compound	symmetry	functional	result
TbHI2	R3m	r2SCAN meta-GGA	unit cell volume (hexagonal axes) 336.1 Å³; number of atoms in the cell 12
AlPOTeSe2	P1, no. 1	DFT (PBEsol)	unit cell volume 148.6 Å³; number of formula units Z 1
body-centered cubic Ag	-	DFT-LDA	volume of the conventional unit cell (2 atoms) 32.22 Å³
PtPdS2	P-3m1, no. 164	MACE-MPA-0 (machine-learned potential)	cell volume V 67.59 Å³; number of formula units Z 1
GaRhV6	Pm-3, no. 200	DFT (PBEsol)	unit-cell volume (8 atoms) 105.1 Å³
ZrSiO4	F-43m, no. 216	AM05	unit cell volume (Z = 4) 562.3 Å³
MgBiO3	R3, no. 146	r2SCAN meta-GGA	cell volume (hexagonal axes) 377.4 Å³; number of formula units Z 6; volume per atom 12.58 Å³
ZnPd5Se	P4/mmm, no. 123	DFT (PBEsol)	conventional cell volume 106.6 Å³; number of formula units Z 1
LaAuO	P4/nmm	r2SCAN meta-GGA	cell volume V (Z = 2) 124.0 Å³
Ir2BaP2	I4/mmm, no. 139	PET-MAD-S 1.6 (machine-learned potential)	unit-cell volume (Z = 2) 200.8 Å³
Ni12CoFe3	P4/mmm, no. 123	PET-OMat-S (machine-learned potential)	volume of the unit cell 175.3 Å³; number of atoms in the cell 16
orthorhombic BaI2	Pnma, no. 62	DFT (PBEsol)	unit cell volume 485.6 Å³; number of formula units Z 4; volume per atom 40.47 Å³